DFT results

Cs$_2$Al$_2$As$_2$O$_7$ (Imm2, No. 44) was studied in r²SCAN, where its powder SHG coefficient equals 1.06 pm/V, its maximum SHG coefficient d for parallel pump and harmonic polarizations equals 1.62 pm/V and its Miller coefficient equals 0.184 pm/V.